DFT results

r²SCAN predicts that Cs2NiPu3O12 [R-3m] has an electron density-of-states effective mass of 5.2 m₀, an effective density of states for electrons at T = 300 K of 3e+20 cm⁻³, an energy separation to the next conduction band of the same spin of 0.00 eV, an energy of the opposite-spin conduction band minimum above the CBM of 0.34 eV, a hole eff. mass of 2.5 m₀ and an effective hole mass for density of states calculations of 1.5 m₀.

HSE06 gives the Sn–Sr complex (Sn(Hf)–Sr(Hf)) in monoclinic hafnium dioxide (remark: some electrons of Sn_Hf–Sr_Hf(-4) may be the host's own) a transition level ε(4-/2-) measured from the VBM of 4.95 eV and a transition level ε(4-/2-) measured down from the CBM of 0.74 eV.

r²SCAN predicts that RbTiNbO5 [Pnma] has a hole effective mass along the b axis of 2.9 m₀ and a m*_h,a of 10 m₀.

r²SCAN predicts that Ca6In3Al [P21/m] has a N(E_F) of 0.36 per eV per atom.